DFT results

Q: What does MACE-MPA-0 (machine-learned potential) give for AgAuAl [Fmm2, orthorhombic]?
A: The volume of the conventional unit cell (Z = 4) is 202.6 Å³.